compound, case, functional, remark, Seebeck coefficient S at T = 600 K and doping concentration 1e+18 cm⁻³ [μV K⁻¹], Seebeck coefficient S at T = 600 K and doping concentration 1e+19 cm⁻³ [μV K⁻¹], Seebeck coefficient S at T = 600 K and doping concentration 1e+20 cm⁻³ [μV K⁻¹], Seebeck coefficient S at T = 600 K and doping concentration 1e+21 cm⁻³ [μV K⁻¹]
rhombohedral sodium hexafluoroarsenate(V), holes, HSE06 with spin–orbit coupling, "The holes are so heavy that they may hop rather than move in bands, which the calculation assumes", 982, 784, 585, 387